DFT results

crystal & symmetry & theory & remark & result \\
\hline
Ba₂SnRuO₆ & Fm3̄m & optB86b-vdW & other calculations of this phase find no net moment & net magnetisation per formula unit 2.12 Bohr magnetons \\
LaGaBiSb & C2221 & DFT (r2SCAN) & - & total spin moment 0.00 μB/formula unit \\
LiCoAlH₅ & P4/nmm & DFT (PBE) & - & total magnetic moment 0.00 μB/formula unit \\
LuScC & R3m & r2SCAN+D4 & the magnetic order is undecided & total spin moment 0.20 μB per formula unit \\
Sr₂MgZnSb₂F₂ & P4̄m2 & DFT (r2SCAN) & - & total magnetization 0.00 μB per formula unit \\
Mg₆Ni₃Cu₂Zn₂ & I4̄3m & DFT (PBE) & - & total spin moment 0.00 μB per formula unit \\
CaSn₂Te₃ & P3̄m1 & r2SCAN+rVV10 & - & total spin moment per formula unit 0.00 μB \\
BaAg₂GeS₄ & I4̄2m & DFT (r2SCAN) & - & total spin moment per formula unit 0.00 μB \\